| Compound | Space group | Method | Volume of the unit cell [Å³] | Number of formula units Z |
|---|---|---|---|---|
| Al$_{4}$La | I4/mmm | MS1 | 211.0 | 2 |
| Ba3SnO | Imma | r2SCAN+rVV10 | 642.8 | 4 |